Calculated properties

Within WC, a germanium substitutional on aluminum (Ge_Al) in CsAlTe2 (space group I4/mcm) (1 of 8 replaced) is found to have a total magnetization of the cell of 0.930 μ_B and a largest atomic spin magnetic moment of 0.186 μ_B.
Within PBEsol, a neutral tantalum-on-lead antisite (Ta_Pb) in Pb2AlTaO6 (space group R-3) (cell size N_atoms = 40) is found to have a total magnetization of the cell of 3 μ_B.
Within LDA, a neutral lithium interstitial (Li_i) in Pb7S2Se2Te3 (space group C2/m) (cell size N_atoms = 42) (remark: doubtful) is found to have a total magnetization of the cell of 0.005 μ_B and a largest atomic spin magnetic moment of 0.001 μ_B.
Within HSE06, a germanium substitutional on antimony (Ge_Sb) in Ga6As5Sb (space group P3m1) (1 of 4 replaced) (remark: doubtful) is found to have a total magnetization of the cell of 0.000 μ_B and a largest atomic spin magnetic moment of 0.000 μ_B.
Within PBEsol, a zinc substitutional on indium (Zn_In) in LiInSi2O6 pyroxene (1 of 4 replaced) is found to have a total magnetization of the cell of 1 μ_B and a largest atomic spin magnetic moment of 0.173 μ_B.
Within PBEsol, a carbon substitutional on nitrogen (C_N) (site 5 of 7) in Al3B4N7 (space group R3m) (doped with 4.76% carbon) is found to have a total magnetization of the cell of 0.999 μ_B and a largest atomic spin magnetic moment of 0.231 μ_B.
Within HSE06, a chromium substitutional on magnesium (Cr_Mg) in zinc-blende MgSe (doped with 12.5% chromium) is found to have a total magnetization of the cell of 4 μ_B and a largest atomic spin magnetic moment of 3.673 μ_B.
Within r2SCAN, Na substituting for Sr in SrCuSeF (space group P4/nmm) (25% Na) (remark: doubtful) is found to have a total magnetization of the cell of 0.328 μ_B and a largest atomic spin magnetic moment of 0.043 μ_B.